Zr3PdZn3 [#44] / r2SCAN / energy above hull: 79 meV/atom / cohesive energy: 4.02 eV/atom / states at Fermi level: 0.73 per eV per atom / unenhanced Sommerfeld coefficient: 12.11 mJ/(mol K²) / density: 7.53 g/cm³